[PBEsol] monoclinic RbCN: formation energy = -0.23 eV/atom; vs experimental value: RbCN (Fm-3m): formation enthalpy = -117 kJ/mol (298.15 K)
[r2SCAN+rVV10] C11H11CaNO7 (space group P-1): gap slope with pressure = -95.6 meV/GPa, calculated gap slope with log volume = 1.56 eV, calculated least direct gap slope with log volume = 1.64 eV, hydrostatic bulk modulus = 16.3 GPa
[r2SCAN with HSE06 band edges] InZn2CuSe4 (space group I-42m), missing Zn atom, at the chemical potential limit most favorable to the defect (remark: further charges may be stable): formation energy with Fermi level at valence band top (charge +2) = 2.34 eV, formation energy with Fermi level at valence band top (charge -1) = 1.99 eV, formation energy with Fermi level at valence band top (charge -2) = 2.34 eV
[r2SCAN] NbC (space group P6_3/mmc): shear modulus = 175 GPa, Young's modulus = 442 GPa, Poisson ratio = 0.26, density = 7.75 g/cm³, hydrostatic bulk modulus = 311 GPa, universal anisotropy index = 0.09; vs experimental value: NbC (Fm-3m): shear modulus = 182 GPa, Young's modulus = 580 GPa, bulk modulus = 296 GPa; NbC (cubic, Fm-3m): density = 7.82 g/cm³ (theoretical (fully dense)); NbC (fcc, Fm-3m): Poisson's ratio = 0.21
[r2SCAN] Al3LaSi2 (space group P6/mmm): states at the Fermi level per eV per atom of its element (La 5d) = 0.57, states at the Fermi level per eV per atom of its element (La 4f) = 0.18, states at the Fermi level per eV per atom of its element (Al 3p) = 0.17, states at the Fermi level per eV per atom of its element (Si 3p) = 0.51
[r2SCAN+rVV10] monoclinic Pt6Si5 (001)/monoclinic BaBiO3 (001) junction: shortest distance across = 1.59 Å, interface dipole = 1.43 eV
[r2SCAN+rVV10] Hf2NiAs (space group P21/m), (111) surface, no spin: surface energy = 1.91 J/m2
[r2SCAN+U] CuNiS2O8 (space group P2_1/c): volume = 11.3 Å³/atom
[r2SCAN+rVV10] Tl3USb3S8 (space group R-3m): sizes of spin moments (with spin-orbit coupling, U) = 1.75 μB
[PET-OMAD-S (machine-learned potential)] ordered Hg0.8Zn0.2Se0.2Te0.8 (space group I-4m2): volume = 32.1 Å³/atom
[r2SCAN+rVV10] C5H7N11O6 (space group P-1): electron mass (along b) = 2.4 m_e, electron mass (along a) = 7.3 m_e
[r2SCAN+U+rVV10] PbMgCrCl6 (space group Cc): nearest neighbours (Cr–Cl) = 2.41 Å, nearest neighbours (Mg–Cl) = 2.45 Å, nearest neighbours (Pb–Cl) = 2.80 Å
[r2SCAN] SrHf2F11 (space group Ibam) (remark: has imaginary modes): most imaginary phonon frequency = -63 cm-1
[r2SCAN] Co8Y3Mg (space group R3m): density of states within about 0.4 eV of the Fermi level = 0.818 states/eV per atom, spin polarisation near the Fermi level = -51.36 %, largest spin moment on one atom = 1.707 μB
[r2SCAN+SOC] Pt2Rh9Co (space group P4/mmm): spin magnetisation = 0.29 T
[r2SCAN+rVV10] (NH4)2SnP4O13 (space group P-1): hole density of states mass = 17 m_e, effective density of valence states at 300 K = 1.8e+21 per cm³, distance to the next valence band = 0.01 eV
[r2SCAN] YbPS4 (space group I4_1/acd): field gradient Vzz (P) = 0.43 ×10²¹ V/m², field gradient's asymmetry (P) = 0.46
[r2SCAN+rVV10] cubic CaO (100)/cubic OsSi (100) junction: work of separation = 1.69 J/m², shortest distance across = 1.99 Å, interface dipole = -3.37 eV
[PBEsol] InCsSe2 (space group I-4m2) (remark: without LO-TO splitting): highest zone-center phonon frequency = 216 cm-1
[r2SCAN+rVV10] orthorhombic ZrSi (111)/rhombohedral RbSmSe2 (10-14) junction (remark: this method failed a lab check: work of separation): work of separation = 0.96 J/m²
[r2SCAN+SOC] OI-HfO2, electrons as charge carriers: Seebeck coefficient at 300 K (doping 1e+18 per cm³) = -648 μV/K, Seebeck coefficient at 300 K (doping 1e+19 per cm³) = -450 μV/K, Seebeck coefficient at 300 K (doping 1e+20 per cm³) = -254 μV/K, Seebeck coefficient at 300 K (doping 1e+21 per cm³) = -83 μV/K
[r2SCAN] Ti2Sc2O7 (space group C2/m): rms displacement along one axis at 0 K (Sc) = 0.041 Å, rms displacement along one axis at 0 K (Ti) = 0.038 Å, rms displacement along one axis at 0 K (O) = 0.060 Å
[r2SCAN+rVV10] C16H9CrMnO7 (space group P-1): quadrupole coupling size (Mn) = 27.8 MHz, highest NQR line (Mn) = 8.31 MHz
[r2SCAN+rVV10] C14H12CdN6O6 (space group P21/c): mean electron effective mass = 4.10 m_e